DFT results

We ran r²SCAN on B1 Ba1 Ir2 Zn2 [P4/mmm] and found that its mean Bader atomic volume of barium is 24.5 Å3, its mean Bader atomic volume of iridium is 20.3 Å3, its mean Bader atomic volume of zinc is 16.2 Å3 and its mean Bader atomic volume of boron is 8.2 Å3. When a self-trapped hole in RbOH·H2O [Cmc21] is calculated with r²SCAN, the polaron binding energy is 1.61 eV, the Et − Ev is 3.87 eV and the lattice deformation energy is 2.26 eV. When Ba1 Fe1 N4 Pu2 [Cmcm] is calculated with r²SCAN, the formation enthalpy is -1.13 eV per atom. We ran r²SCAN+rVV10 shifted to the HSE06 gap on C8H8BrNO2 [P2_1] and found that its static refractive index n(0) is 1.80, its clamped-ion dielectric permittivity ε(∞) is 3.26, its refractive index at 589 nm is 1.87, its Δn(λ → ∞) is 0.379, its optical anisotropy Δn (589 nm) is 0.433 and its Abbe coefficient is 15. We ran r²SCAN on Ge2 Ir3 Mg2 [R-3m] and found that its N(EF) with SOC is 0.44 per eV per atom. We ran r²SCAN0 on K2 Mg1 S4 Sn1 [P-42m] (same cell size and shape as MgAg2SnS4) and found that its calculated minimum direct band gap is 3.797 eV. When N2 W1 [P6_422] is calculated with r²SCAN, the powder SHG coefficient is 0.00 pm/V and the maximum SHG coefficient d for parallel pump and harmonic polarizations is 0.00 pm/V. We ran HSE06 on the point defect Sb_Pd in Cu1 Pd1 S3 Sb1 [P2_12_12_1] and found that its charge-state transition level (+1/-1) referenced to the VBM is 0.84 eV and its charge-state transition level (+1/-1) under the CBM is 0.51 eV.